Simulation summary

[r2SCAN] Mo5N4 (P-31m): cell volume V = 610.2 Å³, number of formula units Z = 6
[SCAN] trigonal PbBeZn₂Se₄ (P3m1, trigonal): cell volume V = 193.5 Å³, number of atoms in the cell = 8, volume per atom = 24.18 Å³
[PBEsol] trigonal MgNdCo₂P₂ (P3̄m1, trigonal): cell volume V (6 atoms) = 87.88 Å³
[RPBE] FeBr2 (P-3m1) (remark: it relaxed far from the starting structure): cell volume V = 99.42 Å³, number of atoms in the cell = 3, volume per atom = 33.14 Å³
[SevenNet-0 (machine-learned potential)] tetragonal Ti₅ZnGe₂ (I4/mmm, tetragonal): cell volume V (Z = 2) = 253.1 Å³
[r2SCAN+rVV10] tetragonal NaLaTe₄ (P4/nbm, tetragonal): cell volume V (Z = 2) = 387.4 Å³, volume per atom = 32.28 Å³
[MACE-MPA-0 (machine-learned potential)] cubic NaAg₃HfTe₄ (P4̄3m, cubic): cell volume V = 303.7 Å³, number of formula units Z = 1
[PET-OMat-S (machine-learned potential)] monoclinic NaLi₂AgSr₂S₄ (Cm, monoclinic): cell volume V (20 atoms) = 448.3 Å³
[EAM (force field)] CoPtPdNi (Pmmm): cell volume V (Z = 1) = 51.46 Å³
[PET-OMat-S (machine-learned potential)] rhombohedral Sc₂In₂GaN₅ (R3m, rhombohedral): cell volume V (hexagonal axes) = 353.7 Å³, number of formula units Z = 3
[r2SCAN] tetragonal CaYbF₄ (P4/nmm, tetragonal): cell volume V (12 atoms) = 165.7 Å³
[r2SCAN+rVV10] tetragonal RbCr₂OSe₂ (P4/mmm, tetragonal): cell volume V = 119.7 Å³, number of formula units Z = 1
[PBEsol] hexagonal MnFeP (P-62m): cell volume V (Z = 3) = 99.88 Å³
[OFR2] Fe2Ir5Ni2Si (P4/mmm): cell volume V = 124.1 Å³, number of atoms in the cell = 10, volume per atom = 12.41 Å³
[r2SCAN] tetragonal NaMgSb (P4/nmm, tetragonal): cell volume V = 164.5 Å³, number of formula units Z = 2
[r2SCAN] orthorhombic Hf₂Ru₅B₄ (Pbam, orthorhombic): cell volume V = 259.2 Å³, number of formula units Z = 2
[r2SCAN] orthorhombic HoAu (Cmcm, orthorhombic): cell volume V (Z = 4) = 185.2 Å³
[PBEsol] pyrochlore Bi₂Ru₂O₇: cell volume V = 1076 Å³, number of atoms in the cell = 88
[PBEsol] hexagonal Ni₄ZnGaN₂ (P6̄m2, hexagonal): cell volume V (8 atoms) = 82.85 Å³, volume per atom = 10.36 Å³
[PBEsol] orthorhombic MgGa₂Al (Pnma, orthorhombic): cell volume V (16 atoms) = 288.0 Å³
[r2SCAN] Au2Ta12N11 (R-3m): cell volume V (hexagonal axes) = 867.8 Å³, number of atoms in the cell = 75, volume per atom = 11.57 Å³
[r2SCAN] tetragonal WRh₃ (I4/mmm, tetragonal): cell volume V (Z = 4) = 225.5 Å³
[PET-OMat-S (machine-learned potential)] ZrCuGe (Pnma): cell volume V (12 atoms) = 196.2 Å³
[PET-OMAD-S (machine-learned potential)] pyrite-type RhSe₂: cell volume V = 214.5 Å³, number of formula units Z = 4
[PBE] orthorhombic TiHgB (Cmcm, orthorhombic): cell volume V (Z = 4) = 174.5 Å³, volume per atom = 14.54 Å³
[r2SCAN] tetragonal BaY₂S₂ (I4/mmm, tetragonal): cell volume V = 292.4 Å³, number of atoms in the cell = 10
[LAK] cubic V₃Re (Fm3̄m, cubic): cell volume V (Z = 4) = 223.5 Å³, volume per atom = 13.97 Å³
[PBE] rhombohedral CuNbWO₆ (R3, rhombohedral): cell volume V (hexagonal axes) = 331.7 Å³, number of atoms in the cell = 27
[r2SCAN] monoclinic ordered Sn₀.₂₅Si₀.₂₅Ge₀.₅ (Cm, monoclinic): cell volume V = 591.7 Å³, number of atoms in the cell = 24
[LDA] tetragonal CoNiZn₂ (P4/mmm, tetragonal): cell volume V = 44.18 Å³, number of formula units Z = 1
[r2SCAN] LaNi2Sb2 (P4/nmm): cell volume V (Z = 2) = 202.4 Å³, volume per atom = 20.24 Å³
[mBEEF] K2PbSnGeSe4 (Cm): cell volume V (18 atoms) = 544.2 Å³